| formula | symmetry | theory | result |
|---|---|---|---|
| CrRuSi2 (chromium ruthenium silicide) | P21 | r²SCAN | magnetic moment per formula unit 0.00 μB |
| FeOHCl | I-4 | r²SCAN | net magnetic moment 0.00 μB per formula unit |